Calculated properties

crystal & space group & method & result \\
\hline
Ta2ZrV2N5 & P3m1, no. 156 & HSE06 & cell volume V 100.4 Å³; number of atoms in the cell 10 \\
BaHfMoO6 & F-43m & PET-MAD-S 1.6 (machine-learned potential) & unit-cell volume 514.8 Å³; number of atoms in the cell 36 \\
ZnSnO3 & Pnma, no. 62 & MACE-MPA-0 (machine-learned potential) & cell volume V (20 atoms) 229.4 Å³ \\
BiSbO4 & P-4m2, no. 115 & PET-OMat-S (machine-learned potential) & unit cell volume (6 atoms) 78.66 Å³ \\
Hg3Nb2Se4 & Imm2 & r²SCAN & conventional cell volume 864.0 Å³; number of atoms in the cell 36; volume per atom 24.00 Å³ \\
Si2BP & I-42d, no. 122 & r²SCAN & unit cell volume (16 atoms) 242.9 Å³ \\
LiSc2Al3 & P-3m1 & GGA-PBE & unit cell volume 110.8 Å³; number of formula units Z 1 \\
BN & Pm, no. 6 & r²SCAN & cell volume (30 atoms) 284.7 Å³ \\